Computed values

formula	theory	cell volume V (Z = 2) [Å³]
tetragonal ThAs2	GGA-PBEsol	139.8